Computed values

## NaInZrTeSe6 (space group C2)
r2SCAN+rVV10 results
unit cell volume: 550.6 Å³
number of formula units Z: 2